DFT results

Calculations on monoclinic Zn₂AgSr₈ in C2/m with r2SCAN yield a unit cell volume (22 atoms) of 887.0 Å³. Calculations on hexagonal ZrHfN₂ in P-6m2 with r2SCAN yield a unit cell volume (4 atoms) of 48.37 Å³ and a volume per atom of 12.09 Å³. Calculations on rhombohedral In₃Al₄P₄Bi₃ in R3m with HSE06 yield a unit cell volume (hexagonal axes, 42 atoms) of 1157 Å³. Calculations on monoclinic BiSb₃O₈ in C2 with PBEsol yield a unit cell volume of 309.8 Å³, a number of formula units Z of 2 and a volume per atom of 12.91 Å³. With PBE, we obtain for trigonal Cs₃Sb₂I₉ in P-3m1 a unit cell volume of 692.0 Å³ and a number of formula units Z of 1. Calculations on trigonal RhTeBr in P3m1 with vdW-DF2 yield a unit cell volume (Z = 1) of 84.83 Å³. With rVV10, we obtain for monoclinic TiZr₂S₃Se₃ in Cm a unit cell volume of 424.7 Å³ and a number of atoms in the cell of 18. Calculations on rhombohedral ZrTi₂CrN₄ in R3m with PBEsol yield a unit cell volume (hexagonal axes, 24 atoms) of 232.6 Å³ and a volume per atom of 9.692 Å³. Calculations on monoclinic Pb₄Sr₄Si₃Ge in Pm with PBEsol yield a unit cell volume of 334.3 Å³ and a number of formula units Z of 1. With PET-OMAD-S (machine-learned potential), we obtain for orthorhombic SnCu₂Sr₂Ge₃ in Amm2 a unit cell volume of 340.9 Å³ and a number of atoms in the cell of 16. Calculations on orthorhombic Sc₄SiSe₃ in Cmmm with PET-OMat-S (machine-learned potential) yield a unit cell volume of 330.4 Å³, a number of formula units Z of 2 and a volume per atom of 20.65 Å³. With MACE-MPA-0 (machine-learned potential), we obtain for orthorhombic GaZnCu₂Te₄ in Ama2 a unit cell volume (32 atoms) of 903.2 Å³.